Simulation summary

We ran GGA-PBE on hexagonal W2OsBe3 in P63/mmc and found that its magnetization M is 0.0 μB per atom.
We ran GGA-PBEsol on orthorhombic Hf2ZrSnN in Cmcm and found that its thermal pressure coefficient at 300 K (PBEsol) is 3.55 MPa/K and its absolute value of the thermal pressure coefficient at 300 K (PBEsol) is 3.55 MPa/K.
We ran GGA-PBEsol on rock-salt scandium monoselenide and found that its mean density of states in a window of roughly ±0.2 eV centred on E_F is 0.589 states/eV per atom, its mean carrier speed at the Fermi energy is 6.707 10⁵ m/s, its G_VRH is 43.59 GPa, its polycrystalline Young's modulus (Hill) is 112.8 GPa, its C11 is 223.6 GPa and its C12 is 25.43 GPa.
When monoclinic MgF2·4H2O in P21/c is calculated with r2SCAN+D3, the crystallographic density D_x is 1.79 g cm⁻³.
We ran diffusion Monte Carlo on cohesion (with LDA's fixed nodes, against r2SCAN+rVV10) on trigonal SbTeCl in P3m1 and found that its ΔE_coh (DMC − DFT) is -0.19 eV atom⁻¹.
When I-AuBr in I41/amd (temperature: 300, carriers: electrons, doping: 19) is calculated with AMSET in r2SCAN with spin-orbit coupling, the n-type carrier mobility at 300 K computed with AMSET is 489 cm² V⁻¹ s⁻¹ and the Seebeck coefficient calculated with AMSET at 300 K and an electron concentration of 10¹⁹ cm⁻³ is -146 μV/K.
We ran r²SCAN on cubic Zn3CrTe4 in I213 and found that its volume per atom is 29 A^3/atom.
When monoclinic niobia in P2/m is calculated with r²SCAN, the magnetization M is 0.0 μB per atom.
We ran r2SCAN+rVV10 on triclinic Bi8B27O36F9 in P1 (non-spin-polarized) and found that its crystallographic density D_x is 4.25 g cm⁻³ and its cohesion energy is 6.10 eV atom⁻¹.
When α-triphosphorus pentanitride in C2/c is calculated with HSE06, of the electrons alone, at long wavelengths, the birefringence δ is 0.117 and the refractive index (RI) is 1.910.
We ran r²SCAN on orthorhombic Cs2LiTaS4 in Fddd and found that its crystallographic density D_x is 3.66 g cm⁻³, its energy above the lowest-energy combination of other phases is -20 meV atom⁻¹ and its cohesion energy is 4.35 eV atom⁻¹.
We ran GGA-PBEsol on cubic Zr4CN3 in Pm-3m and found that its ω_ln is 34.7 meV, its London penetration depth λ_L in the clean limit is 35 nm, its ξ_0 (clean limit) is 207 nm, its superconducting gap variation over the Fermi surface is 44 % and its λ⟨ω²⟩ is 1065 meV².